tetragonal FeInTeO₆ (P4₂nm, #102) by r2SCAN+U -> maximum phonon frequency 774 cm-1, ⟨ω_ph⟩ 382 cm-1, Debye temp. (from avg. phonon frequency) 734 K, max. phononic bandgap width 20 cm-1, zero-point vibrational energy 71.1 meV per atom, heat capacity per unit mass at constant volume and 298 K 0.422 kJ/(kg K)
Li2SrMnCl8 (P-1) by r2SCAN+U+rVV10 (remark: Some of its fitted couplings may be false, so none of these values can be relied on) -> antiferromagnetic-to-paramagnetic transition temperature 5.2 K, magnetic transition temperature from mean-field theory (MFT) 7.3 K, paramagnetic Curie–Weiss temperature 4.8 K, magnon bandwidth 2.1 meV, spin-wave velocity along the fastest direction 0.34 km/s, minimum spin-wave velocity 0.24 km/s
Ba2CaMg3 (P4/mmm) by GGA-PBEsol -> bulk modulus B_0 20 GPa
monoclinic Ba₂Pd₂As (C2/m, #12) by r2SCAN+rVV10 -> V_zz(As) -11.2 ×10²¹ V/m², η of the EFG at As 0.15, size of the As NMR quadrupolar coupling C_Q 84.5 MHz, maximum arsenic nuclear quadrupole resonance (NQR) frequency 42.4 MHz
In2Al3P5 (Imm2) by r²SCAN (remark: without LO-TO splitting) -> highest-frequency Γ mode without LO–TO splitting 442 cm-1
orthorhombic Sr₂Bi₂O₇ (Imma, #74), uniaxial [001] strain of -0.8% by HSE -> lowest optical-branch frequency at the BZ center (negative for an imaginary mode) 56.97 cm-1
hexagonal YbZnPb (P6₃mc, #186) by r2SCAN + SOC (remark: The undoped crystal's own electrons and holes change the coefficient by 10 μV/K or more up to 10²¹ per cm³ at 300 K, up to 10²¹ at 600 K and up to 10²¹ at 900 K, and the second set's often at heavier doping and lower temperature too. Those values, of which some even have their sign reversed, hang on the overlap, and on giving electrons and holes the same relaxation time. r2SCAN can close a real gap) -> σ_aa/τ at zero doping and T = 300 K 100 ×10¹⁸ per Ω m s, σ_aa/τ at zero doping and T = 600 K 160 ×10¹⁸ per Ω m s, σ_aa/τ at zero doping and T = 900 K 210 ×10¹⁸ per Ω m s, intrinsic c-axis conductivity normalised by the relaxation time τ at 300 K 32 ×10¹⁸ per Ω m s, intrinsic c-axis conductivity normalised by the relaxation time τ at 600 K 47 ×10¹⁸ per Ω m s, intrinsic c-axis conductivity normalised by the relaxation time τ at 900 K 62 ×10¹⁸ per Ω m s
monoclinic SrLa₃Cr₄O₁₂ (Cm, #8) by r2SCAN+U -> slope of ln(magnetic moment) vs. ln(volume) 0.35, K 192 GPa
tetragonal RuRh₂Co (P4/mmm, #123), (110)-oriented surface, 7.5 Å thick film by r²SCAN (remark: doubtful) -> surface formation energy 2.7 J m⁻²
tetragonal Ti₃Cu₄In (P4/mmm, #123) by r²SCAN -> bare Drude plasma energy 3.53 eV, minimum Drude plasma frequency over polarization directions 2.82 eV, energy of the lowest plasmon mode 13.95 eV, localized surface plasmon resonance quality factor −ε_1/ε_2 at 633 nm 0.06, solar absorptance α_s (opaque) 46 %, daylight transmission at 10 nm thickness 33 %
Ta2Nb (I4/mmm), (100) surface, 11.5 Å film by r2SCAN+SOC -> electronic DOS in a window of about ±0.2 eV centered on the Fermi energy 1.086 states/eV per atom
tetragonal ordered RhGa₀.₅Al₀.₅ (P4/mmm, #123) by r²SCAN -> imaginary part of the interband dielectric function at 3 eV 12, imaginary part of the interband dielectric function at 5 eV 5.1
monoclinic Cs₄Na₃CaAu₈ (Pm, #6) by r²SCAN -> calculated E_gap 0.0 eV
rhombohedral Tl₄Nd₃DyS₈ (R3̄m, #166) by r2SCAN+rVV10 (remark: 4f levels left out) -> E_above_hull 4 meV per atom, crystallographic density D_x 6.38 g/cm³, ΔE_f with SOC -1.656 eV per atom
paramontroseite vanadium(IV) oxide, 600 K by r2SCAN+U -> frequency at 50% cumulative lattice thermal conductivity for 100 nm grains 112 cm-1, frequency at 90% cumulative lattice thermal conductivity for 100 nm grains 301 cm-1
monoclinic Tl₃UNp₂S₆ (C2/m, #12) by r2SCAN+rVV10 -> Np 6d electron count per atom (filled states) 1.9, Np 5f electron count per atom (filled states) 4.2, neptunium 5f band centre (filled states only, valence band top at zero) -1.06 eV, S 3p electron count per atom (filled states) 4.5, sulfur 3p band centre (filled states only, valence band top at zero) -3.81 eV